Computed values

Cu4Hg8PdGa3S16 [I-4, no. 82] was studied in hybrid DFT (HSE06), where its computed bandgap energy equals 0.68 eV.